{"formula": "TbNiBi", "sg": "F-43m, cubic", "case": "(100) surface", "xc": "learned potential, on a structure that it relaxed and DFT didn't", "ΔE_ads of H* (MLFF energy, MLFF-optimised geometry) [eV]": -0.29, "MLIP adsorption energy of CH3 (MLIP-relaxed structure) [eV]": 0.27, "MLP-predicted Ead of H minus that of CH3 on the MLP-relaxed structure [eV]": -0.56}
{"formula": "DyCuAs2", "sg": "P4/nmm, tetragonal", "case": "(102) surface", "xc": "learned potential, on a structure that it relaxed and DFT didn't", "ΔE_ads of H* (MLFF energy, MLFF-optimised geometry) [eV]": -0.30, "MLIP adsorption energy of CH3 (MLIP-relaxed structure) [eV]": 0.28, "MLP-predicted Ead of H minus that of CH3 on the MLP-relaxed structure [eV]": -0.58}